DFT results

La2ScAlO6 (space group P21/c), La vacancy | r2SCAN with HSE06 band edges (remark: further charges may be stable) | zero-phonon line energy E_ZPL for capture of an electron by the defect with charge -2: 4.57 eV | reorganization energy for electron capture by the q = -2 defect: 1.24 eV | average phonon energy for electron capture in charge state -2: 57 meV | Huang–Rhys factor (lower bound) for electron capture in the -2 charge state: 21.7 | classical electron capture barrier for charge state -2: 2.24 eV | emission peak energy for radiative electron capture in charge state -2: 3.33 eV
polar orthorhombic HfO2 (space group Pca21), Ta_Hf center | r2SCAN with HSE06 band edges (remark: further charges may be stable) | ZPL energy for hole capture by the 0 charge state: 4.60 eV | lattice reorganization energy λ (h⁺ capture, initial q = 0): 0.91 eV | average phonon energy for hole capture in charge state 0: 76 meV | Huang–Rhys factor (lower bound) for hole capture in the 0 charge state: 12.0 | classical hole capture barrier from the configuration coordinate diagram (initial charge 0): 3.76 eV | photoluminescence peak energy for radiative recombination of a valence-band hole with the defect in charge state 0: 3.69 eV
PdI2O6 (space group Pbca), V_O center, 8c lattice site at (0.18, -0.01, 0.45) in reduced coordinates | r2SCAN+rVV10 with HSE06 band edges | ZPL energy for hole capture by the -1 charge state: 2.04 eV | lattice reorganization energy λ (h⁺ capture, initial q = -1): 0.41 eV | average phonon energy for hole capture in charge state -1: 57 meV | Huang–Rhys factor (lower bound) for hole capture in the -1 charge state: 7.1 | classical hole capture barrier from the configuration coordinate diagram (initial charge -1): 1.65 eV | photoluminescence peak energy for radiative recombination of a valence-band hole with the defect in charge state -1: 1.63 eV
TaYSr2O6 (space group P21/c), Ti_Ta center | r2SCAN with HSE06 band edges (remark: further charges may be stable) | zero-phonon line energy E_ZPL for capture of an electron by the defect with charge 0: 4.23 eV | reorganization energy for electron capture by the q = 0 defect: 1.25 eV | average phonon energy for electron capture in charge state 0: 55 meV | Huang–Rhys factor (lower bound) for electron capture in the 0 charge state: 22.5 | classical electron capture barrier for charge state 0: 1.77 eV | emission peak energy for radiative electron capture in charge state 0: 2.98 eV